Q: What does DFT (r2SCAN) give for tetragonal CaMg9Ag2 (No. 141)?
A: The plasma frequency is 3.97 eV, the rms Fermi velocity ⟨v_F²⟩^(1/2) is 5.47 ×10⁵ m/s, the product of resistivity and mean free path is 18.5 ×10⁻¹⁶ Ω m², the smallest intraband plasma frequency is 3.22 eV, the largest intraband plasma frequency is 4.30 eV and the ρλ along the most favorable axis is 16.2 ×10⁻¹⁶ Ω m².

Task: estimate the r2SCAN+rVV10 result for orthorhombic NbRhTe4 (No. 31).
Answer: plasma frequency 1.09 eV, rms Fermi velocity ⟨v_F²⟩^(1/2) 3.01 ×10⁵ m/s, product of resistivity and mean free path 134 ×10⁻¹⁶ Ω m², smallest intraband plasma frequency 0.79 eV, largest intraband plasma frequency 1.50 eV and ρλ along the most favorable axis 72.3 ×10⁻¹⁶ Ω m²

Q: What does DFT (r2SCAN) give for orthorhombic TaZnGa (No. 38)?
A: The plasma frequency is 2.94 eV, the rms Fermi velocity ⟨v_F²⟩^(1/2) is 5.02 ×10⁵ m/s, the product of resistivity and mean free path is 30.0 ×10⁻¹⁶ Ω m², the smallest intraband plasma frequency is 2.67 eV, the largest intraband plasma frequency is 3.38 eV and the ρλ along the most favorable axis is 24.4 ×10⁻¹⁶ Ω m².

Q: What does DFT (r2SCAN) give for orthorhombic Pd2SnBi (No. 59)?
A: The plasma frequency is 5.61 eV, the rms Fermi velocity ⟨v_F²⟩^(1/2) is 7.17 ×10⁵ m/s, the product of resistivity and mean free path is 12.6 ×10⁻¹⁶ Ω m², the smallest intraband plasma frequency is 5.17 eV, the largest intraband plasma frequency is 5.94 eV and the ρλ along the most favorable axis is 11.2 ×10⁻¹⁶ Ω m².

Q: What does DFT (r2SCAN) give for monoclinic ZnIn4Sn (No. 14)?
A: The plasma frequency is 5.23 eV, the rms Fermi velocity ⟨v_F²⟩^(1/2) is 8.16 ×10⁵ m/s, the product of resistivity and mean free path is 15.6 ×10⁻¹⁶ Ω m², the smallest intraband plasma frequency is 4.78 eV, the largest intraband plasma frequency is 5.68 eV and the ρλ along the most favorable axis is 13.5 ×10⁻¹⁶ Ω m².

Q: What does DFT (r2SCAN) give for tetragonal Ti2FePd (No. 123)?
A: The plasma frequency is 4.17 eV, the rms Fermi velocity ⟨v_F²⟩^(1/2) is 3.92 ×10⁵ m/s, the product of resistivity and mean free path is 11.7 ×10⁻¹⁶ Ω m², the smallest intraband plasma frequency is 2.60 eV, the largest intraband plasma frequency is 4.77 eV and the ρλ along the most favorable axis is 9.15 ×10⁻¹⁶ Ω m².

Task: estimate the DFT (r2SCAN) result for monoclinic Y2Zr4Al3C3 (No. 15).
Answer: plasma frequency 2.63 eV, rms Fermi velocity ⟨v_F²⟩^(1/2) 3.72 ×10⁵ m/s, product of resistivity and mean free path 27.2 ×10⁻¹⁶ Ω m², smallest intraband plasma frequency 1.54 eV, largest intraband plasma frequency 3.12 eV and ρλ along the most favorable axis 19.7 ×10⁻¹⁶ Ω m²

Q: What does DFT (r2SCAN) give for tetragonal ThPt2Ge2 (No. 129)?
A: The plasma frequency is 4.21 eV, the rms Fermi velocity ⟨v_F²⟩^(1/2) is 5.97 ×10⁵ m/s, the product of resistivity and mean free path is 17.5 ×10⁻¹⁶ Ω m², the smallest intraband plasma frequency is 2.95 eV, the largest intraband plasma frequency is 4.71 eV and the ρλ along the most favorable axis is 14.0 ×10⁻¹⁶ Ω m².

Task: estimate the DFT (r2SCAN) result for monoclinic Sc4Ni3C5 (No. 12).
Answer: plasma frequency 2.26 eV, rms Fermi velocity ⟨v_F²⟩^(1/2) 2.62 ×10⁵ m/s, product of resistivity and mean free path 26.8 ×10⁻¹⁶ Ω m², smallest intraband plasma frequency 1.65 eV, largest intraband plasma frequency 2.80 eV and ρλ along the most favorable axis 19.6 ×10⁻¹⁶ Ω m²

Task: estimate the DFT (r2SCAN) result for Y5MgAg4 (P4/mmm).
Answer: plasma frequency 4.10 eV, rms Fermi velocity ⟨v_F²⟩^(1/2) 4.74 ×10⁵ m/s, product of resistivity and mean free path 14.7 ×10⁻¹⁶ Ω m², smallest intraband plasma frequency 3.71 eV, largest intraband plasma frequency 4.28 eV and ρλ along the most favorable axis 13.9 ×10⁻¹⁶ Ω m²

Q: What does DFT (r2SCAN) give for monoclinic BaSr5Pt3 (No. 10)?
A: The plasma frequency is 1.53 eV, the rms Fermi velocity ⟨v_F²⟩^(1/2) is 3.32 ×10⁵ m/s, the product of resistivity and mean free path is 77.8 ×10⁻¹⁶ Ω m², the smallest intraband plasma frequency is 1.24 eV, the largest intraband plasma frequency is 1.65 eV and the ρλ along the most favorable axis is 57.5 ×10⁻¹⁶ Ω m².

Task: estimate the DFT (r2SCAN) result for rhombohedral YSc2Mg9 (No. 166).
Answer: plasma frequency 3.83 eV, rms Fermi velocity ⟨v_F²⟩^(1/2) 4.19 ×10⁵ m/s, product of resistivity and mean free path 15.2 ×10⁻¹⁶ Ω m², smallest intraband plasma frequency 3.77 eV, largest intraband plasma frequency 3.95 eV and ρλ along the most favorable axis 14.7 ×10⁻¹⁶ Ω m²